Simulation summary

r2SCAN predicts that Zn8Se7S (F-43m) has a highest longitudinal piezoelectric constant e of 0.02 C/m2, a piezoelectric coefficient d_33 maximized over crystal orientation of 0.2 pC/N, a maximum shear piezoelectric coefficient d of 0.3 pC/N, an absolute hydrostatic piezoelectric constant d_h of 0.0 pC/N, a max. longitudinal piezo voltage constant g of 2.3 mV m/N and a largest squared thickness coupling factor of 0.0 %.
r2SCAN predicts that Ga₄Ir₃Co (I4/mmm) has an EFG V_zz (Co) of 1.24 ×10²¹ V/m², a η_Q(Co) of 0.02, a magnitude of the Co quadrupole coupling constant of 12.6 MHz, a highest nuclear quadrupole resonance frequency of cobalt of 2.71 MHz, an EFG V_zz (Ga) of 1.43 ×10²¹ V/m² and a η_Q(Ga) of 0.36.
r²SCAN with HSE06 band edges predicts that a N-for-S substitution in AlCuTeS (Cc) (at the chemical potential limit most favorable to the defect) (remark: further charges may be stable) has a defect formation energy at mid-gap of 1.70 eV.
r2SCAN gives LaNi4In6 (I-42m) a ħω_p of 2.20 eV, a Fermi velocity v_F (rms) of 3.39 ×10⁵ m/s, a bulk resistivity × electron mean free path of 35.4 ×10⁻¹⁶ Ω m², an ω_p,min of 1.99 eV, a largest intraband plasma frequency of 2.30 eV and a ρ_0λ along the best axis of 32.3 ×10⁻¹⁶ Ω m².
r2SCAN gives In₄Au₃La (P4/mmm) a magnitude of the In quadrupole coupling constant of 44.9 MHz and a highest nuclear quadrupole resonance frequency of indium of 7.42 MHz.
r2SCAN predicts that InLi₄F₇ (F4̄3m) has a VB1–VB2 splitting of 0.00 eV.
rev-vdW-DF2 gives the (112̄0) facet of PdBaAs (P6̄m2) (8.6 Å thick film) a near-Fermi-level density of states (DOS, window half-width ≈ 0.2 eV) of 0.827 states/eV per atom.
HSE06 predicts that SnAgY₂ (P4/mmm) has a softest optical mode frequency at q = 0 (negative if unstable) of 43.23 1/cm.
r2SCAN predicts that GaTiIr₂ (I4/mmm) (remark: metallic, and in good metals electrons carry most of the heat) has a κ_e (Wiedemann–Franz, 300 K) of 45 W/m-K, a Pugh's ductility index (B/G) of 2.17, a longitudinal speed of sound of 5.29 km/s, a sound velocity v_T (shear mode) of 2.83 km/s, a Debye velocity of 3.16 km/s, a Debye characteristic temperature of 387 K and a minimal lattice thermal conductivity (k_min) of 1.0 W/m-K.
r2SCAN predicts that ZnC₂O₄ (zinc oxalate) (P2₁/c) has a vibrational Helmholtz energy A_vib at 50 K of 113 meV atom⁻¹, a vibrational Helmholtz energy A_vib at 100 K of 111 meV atom⁻¹, a vibrational Helmholtz energy A_vib at 200 K of 103 meV atom⁻¹, a vibrational Helmholtz energy A_vib at 298 K of 89 meV atom⁻¹, a vibrational Helmholtz energy A_vib at 600 K of 17 meV atom⁻¹ and a vibrational Helmholtz energy A_vib at 1000 K of -126 meV atom⁻¹.
r2SCAN gives Au₅Pd₆Ni (Immm) a theoretical electronic band gap of 0.0 eV.
r²SCAN with hybrid band edges predicts that a film of a-Si₀.₈Tm₀.₂O₁.₉ on 4H-SiC (remark: a learned potential made the glass; 4f levels left out) has a VBO (barrier for holes) of 3.089 eV.
r²SCAN+rVV10 predicts that RhIrTe4 (P2/m) has a spectral position of the reflectivity minimum of 700 nm and a R at the reflectance dip of 49 %.
r²SCAN+rVV10 gives Pr₂LaK₃Te₆ (C2/m) a volume of 38 Å³/atom.
r²SCAN+rVV10 predicts that La8Sb5As (I-4) has a ⟨V_Bader⟩(La) of 25.4 Å3, a ⟨V_Bader⟩(Sb) of 40.8 Å3 and a ⟨V_Bader⟩(As) of 34.6 Å3.
r2SCAN predicts that SrCaAg2As2 (P-3m1) (at 300 K) has a 50% quantile of the κ_L-weighted phonon frequency distribution of 46 1/cm and a 90% quantile of the κ_L-weighted phonon frequency distribution of 99 1/cm.